{"compound": "Sc2AlIn3N6", "space_group": "#157", "method": "GGA-PBEsol", "electron effective mass [m₀]": 0.21}
{"compound": "ZnCo3O7", "space_group": "R-3", "method": "r²SCAN+U", "electron effective mass [m₀]": 5.70}
{"compound": "Rb2AgCl7", "space_group": "I4/mmm", "method": "r²SCAN", "electron effective mass [m₀]": 0.47}
{"compound": "CeCuBr6", "space_group": "C2/m", "method": "r²SCAN+rVV10", "electron effective mass [m₀]": 7.80}